Calculated properties

Calculations on ZnGa4 (space group P4/mmm) with r2SCAN+rVV10 yield a conventional cell volume of 90.80 Å³, a number of atoms in the cell of 5 and a volume per atom of 18.16 Å³.
With r2SCAN+rVV10, we obtain for LiCa4 (space group R-3m) a volume of the conventional unit cell (hexagonal axes) of 590.9 Å³ and a number of atoms in the cell of 15.
With GGA-PBE, we obtain for Li9Si2B2 (space group P-3m1) a volume of the conventional unit cell (Z = 1) of 174.5 Å³ and a volume per atom of 13.42 Å³.
Calculations on CaNi4B4 (space group P42/nmc) with r²SCAN yield a cell volume V of 175.9 Å³ and a number of formula units Z of 2.